Calculations on ScAlN2 (Cm) (on the lattice of ScGaN2) with DFT (PBEsol) (remark: without LO-TO splitting) yield a highest zone-center phonon frequency of 699 cm-1.
With HSE06 hybrid DFT, we obtain for GeTiW (I4mm) (remark: without LO-TO splitting) a highest zone-center phonon frequency of 299 cm-1.
With PET-OMat-S (machine-learned potential), we obtain for AuCr2N (Pmmn) (remark: not the ground state; without LO-TO splitting) a highest zone-center phonon frequency of 543 cm-1.
With PET-MAD-S 1.6 (machine-learned potential), we obtain for AuMgZn2 (I4/mmm) (remark: without LO-TO splitting) a highest zone-center phonon frequency of 263 cm-1.